First-principles data

orthorhombic Ge1 O8 Si1 Sn2 (Imm2, No. 44), (100) facet, 9.7 Å film by WC (remark: doubtful: it includes the strain energy of another functional's geometry) -> surface formation energy 1.2 J m-2
rhombohedral S3 Sb1 Sc1 (R3m, No. 160), (11-20) facet by r2SCAN+rVV10 -> surface formation energy 0.7 J m-2
orthorhombic Ag1 Ba1 Se3 Y1 (Cmcm, No. 63), (001) facet, half a layer of BaAgSe termination above Se by r2SCAN+rVV10 -> surface formation energy 0.8 J m-2
monoclinic Ga2 O4 Sr1 (P2_1/c, No. 14), (010) facet, O termination above 2 O by DFT (r2SCAN) -> surface formation energy 1.3 J m-2